* rhombohedral CuGeAsTe [R3m]: DFT (r2SCAN) free path beyond which half of the heat is carried at 300 K by the Boltzmann equation in r2SCAN 65.5 nm, share of the heat-carrying phonons' scattering that is by four-phonon collisions at 300 K by the Boltzmann equation in r2SCAN 11.7 %